We ran vdW-DF-cx on BaCaNb2O6 in P4mm and found that its cell volume V is 133.0 Å³ and its number of atoms in the cell is 10. We ran r2SCAN+rVV10 on CdZr3Se3S4 in R-3 and found that its cell volume V (hexagonal axes, 66 atoms) is 1660 Å³ and its volume per atom is 25.15 Å³.